1. Ta7Fe6 [R-3m]: PBEsol+DMFT Sommerfeld coefficient γ 84.46 mJ/(mol K²)
2. CuCo3O [Pm-3m]: PBEsol+DMFT Sommerfeld coefficient γ 155.55 mJ/(mol K²)